formula	symmetry	system	functional	remark	result
Ba₂Bi₂Ge	P2₁/c	-	r2SCAN+rVV10 shifted to the HSE06 gap	-	RI (long-wavelength limit) 3.76; ion-clamped dielectric constant 14.1; n at 589 nm 3.49; Δn (long-wavelength limit) 0.548; optical anisotropy Δn (589 nm) 0.145; energy at which direct absorption first reaches 1 per micrometre 0.89 eV
PaRb₃Se₈Y₃	R3̄m	-	r2SCAN+rVV10 shifted to the HSE06 gap	-	refractive index perpendicular to the c axis at 589 nm 2.32; refractive index along the c axis at 589 nm 2.15
C₂Mn₂Sr	I4/mmm	-	r2SCAN	-	unscreened plasma frequency 3.41 eV; rms band velocity at the Fermi level 4.84 ×10⁵ m/s; product of electrical resistivity ρ and carrier mean free path λ 20.7 ×10⁻¹⁶ Ω m²; minimum plasma frequency 1.11 eV; largest intraband plasma frequency 4.10 eV; best-axis ρλ 14.4 ×10⁻¹⁶ Ω m²
MnFe3Al4	P4/mmm	-	r2SCAN+DMFT at 600 K with a fixed double counting, paramagnetic, with an assumed rate for phonons	-	ρ (paramagnetic, DMFT, T = 600 K) 102 uOhm cm; paramagnetic-state thermoelectric power at 600 K from dynamical mean-field theory -3 uV/K
Br₆K₂MnTl	P1̄	-	HSE06	-	maximum magnitude of the atomic-sphere moment μ(Mn) 4.47 Bohr magnetons
Mo4Rh3Pt	Fmm2	-	HSE06	-	density of states N(E) averaged over approximately EF ± 0.2 eV 0.471 states/eV per atom
Ga₃In₃PSb₅	Pmm2	biaxially strained by -3.6% in the (001) plane, cell otherwise fixed	TM	-	density of states N(E) averaged over approximately EF ± 0.4 eV 0.382 states/eV per atom
orthorhombic PdSn	-	-	r2SCAN	without LO-TO splitting	maximum zone-center phonon frequency (no LO-TO splitting) 186 cm⁻¹